At the Boltzmann equation in r²SCAN+rVV10 level, Ge₂Te₃ [P3̄1m] (remark: without scattering by electrons) shows a ratio of the largest to the smallest principal lattice thermal conductivity at 300 K in r2SCAN with van der Waals interactions of 2.52 and a minimum over directions of the lattice thermal conductivity κ_l at 300 K from r2SCAN Boltzmann transport of 0.95 W/m·K.